Ca2Pd2In (C2/c) | DFT (r2SCAN) | percent change in lattice parameter a per 1% change in volume: 0.31 | Δb/b (%) per 1% ΔV/V: 0.40 | percent change in lattice parameter c per 1% change in volume: 0.26
Zr9Mo4Co (P63/mmc) | DFT (r2SCAN) | percent change in lattice parameter a per 1% change in volume: 0.34 | percent change in lattice parameter c per 1% change in volume: 0.32
monoclinic Cr3Se4 | DFT (r2SCAN) | percent change in lattice parameter a per 1% change in volume: 0.42 | Δb/b (%) per 1% ΔV/V: 0.27 | percent change in lattice parameter c per 1% change in volume: 0.32
SrHfO3 (Cmcm) | DFT (r2SCAN) | percent change in lattice parameter a per 1% change in volume: 0.38 | Δb/b (%) per 1% ΔV/V: 0.29 | percent change in lattice parameter c per 1% change in volume: 0.34
Sc2C (P-3m1) | DFT (r2SCAN) | percent change in lattice parameter a per 1% change in volume: 0.27 | percent change in lattice parameter c per 1% change in volume: 0.45
Nb2CP MAX phase | DFT (r2SCAN) | percent change in lattice parameter a per 1% change in volume: 0.38 | percent change in lattice parameter c per 1% change in volume: 0.25
ScInO3 (R-3) | DFT (r2SCAN) | percent change in lattice parameter a per 1% change in volume: 0.27 | percent change in lattice parameter c per 1% change in volume: 0.47
ordered MgTe0.5Se0.5 (I-42d) | r2SCAN+rVV10 | percent change in lattice parameter a per 1% change in volume: 0.34 | percent change in lattice parameter c per 1% change in volume: 0.33
LaIr2Si2 (I4/mmm) | DFT (r2SCAN) | percent change in lattice parameter a per 1% change in volume: 0.21 | percent change in lattice parameter c per 1% change in volume: 0.57
Ti2(SO4)3 (P-1) | r2SCAN+U | percent change in lattice parameter a per 1% change in volume: 0.51 | Δb/b (%) per 1% ΔV/V: 0.34 | percent change in lattice parameter c per 1% change in volume: 0.31
Hf2N2Se (P63/mmc) | DFT (r2SCAN) | percent change in lattice parameter a per 1% change in volume: 0.30 | percent change in lattice parameter c per 1% change in volume: 0.39
kesterite Cu2ZnGeS4 | DFT (r2SCAN) | percent change in lattice parameter a per 1% change in volume: 0.34 | percent change in lattice parameter c per 1% change in volume: 0.31
La2MgNiO6 (R-3) | r2SCAN+U | percent change in lattice parameter a per 1% change in volume: 0.35 | percent change in lattice parameter c per 1% change in volume: 0.29
BaTa6O16 (Amm2) | DFT (r2SCAN) | percent change in lattice parameter a per 1% change in volume: 0.24 | Δb/b (%) per 1% ΔV/V: 0.42 | percent change in lattice parameter c per 1% change in volume: 0.34
Mg3HfZr2N6 (C2/m) | DFT (r2SCAN) | percent change in lattice parameter a per 1% change in volume: 0.36 | Δb/b (%) per 1% ΔV/V: 0.29 | percent change in lattice parameter c per 1% change in volume: 0.37
Sr2In2O5 (C2/m) | DFT (r2SCAN) | percent change in lattice parameter a per 1% change in volume: 0.45 | Δb/b (%) per 1% ΔV/V: 0.13 | percent change in lattice parameter c per 1% change in volume: 0.48
AgAuF4 (I4/mcm) | DFT (r2SCAN) | percent change in lattice parameter a per 1% change in volume: 0.42 | percent change in lattice parameter c per 1% change in volume: 0.16
Bi6WO12 (R-3) | r2SCAN+rVV10 | percent change in lattice parameter a per 1% change in volume: 0.39 | percent change in lattice parameter c per 1% change in volume: 0.21
Ti2B3 (Cmcm) | DFT (r2SCAN) | percent change in lattice parameter a per 1% change in volume: 0.39 | Δb/b (%) per 1% ΔV/V: 0.32 | percent change in lattice parameter c per 1% change in volume: 0.29
BaLa2PdO5 (P4/mbm) | DFT (r2SCAN) | percent change in lattice parameter a per 1% change in volume: 0.35 | percent change in lattice parameter c per 1% change in volume: 0.30
Ca2Fe2O5 (Pnma) | r2SCAN+U | percent change in lattice parameter a per 1% change in volume: 0.37 | Δb/b (%) per 1% ΔV/V: 0.36 | percent change in lattice parameter c per 1% change in volume: 0.28
GeTe (Pnma) | r2SCAN+rVV10 | percent change in lattice parameter a per 1% change in volume: 0.38 | Δb/b (%) per 1% ΔV/V: -0.01 | percent change in lattice parameter c per 1% change in volume: 0.63
NbV3O10 (P-4m2) | r2SCAN+rVV10 | percent change in lattice parameter a per 1% change in volume: 0.03 | percent change in lattice parameter c per 1% change in volume: 0.94
HfGeO4 (I41/a) | DFT (r2SCAN) | percent change in lattice parameter a per 1% change in volume: 0.27 | percent change in lattice parameter c per 1% change in volume: 0.47
Ba3Ru2O9 (R-3c) | DFT (r2SCAN) | percent change in lattice parameter a per 1% change in volume: 0.27 | percent change in lattice parameter c per 1% change in volume: 0.47
Ca2Cr2O5 (Ima2) | r2SCAN+U | percent change in lattice parameter a per 1% change in volume: 0.29 | Δb/b (%) per 1% ΔV/V: 0.30 | percent change in lattice parameter c per 1% change in volume: 0.41
LaIr2B2C (I4/mmm) | DFT (r2SCAN) | percent change in lattice parameter a per 1% change in volume: 0.33 | percent change in lattice parameter c per 1% change in volume: 0.35
stibioclaudetite (SbAsO3) | r2SCAN+rVV10 | percent change in lattice parameter a per 1% change in volume: 0.28 | Δb/b (%) per 1% ΔV/V: 0.38 | percent change in lattice parameter c per 1% change in volume: 0.31
Na5Gd4Si4O16F (I-4) | DFT (r2SCAN) | percent change in lattice parameter a per 1% change in volume: 0.36 | percent change in lattice parameter c per 1% change in volume: 0.29
ordered Mg0.5Zn0.5Te0.5Se0.5 (R3m) | r2SCAN+rVV10 | percent change in lattice parameter a per 1% change in volume: 0.32 | percent change in lattice parameter c per 1% change in volume: 0.36